First-principles data

formula; space group; experiment; theory; remark; formation energy from the elements [eV/atom]
orthorhombic Au2PtBa; #63; -; DFT (PBE); -; -0.41
tetragonal Ag2BaSiS4; #121; -; r²SCAN+rVV10; -; -1.07
tetragonal PdPrSb2; #129; -; r²SCAN+rVV10; -; -0.95
V3P; Pm-3n; -; DFT (PBE); -; -0.65
RbBe2PS; Amm2; -; DFT (r2SCAN); -; -0.83
tetragonal silver bismuth sulphide (AgBiS2); #141; AgBiS2 (phase not stated): formation enthalpy -118.6 kJ/mol (298 K, EMF); DFT (PBE); -; -0.20
KTaSe2; P63/mmc; -; DFT (r2SCAN); -; -1.08
LaVBN; P4/nmm; -; DFT (r2SCAN); doubtful; -0.89
tetragonal NiPdSi4; #123; -; DFT (PBEsol); -; -0.35
monoclinic RbSeO2F; #8; -; DFT (r2SCAN); -; -1.65
tetragonal PtThP; #109; -; DFT (PBEsol); -; -1.40
tetragonal RuIrGeTi; #99; -; MACE-MPA-0 (machine-learned potential); -; -0.54